First-principles data

## MgHfN2 [Pnma]
PET-OMat-S (machine-learned potential) results
volume of the unit cell (Z = 4): 210.9 Å³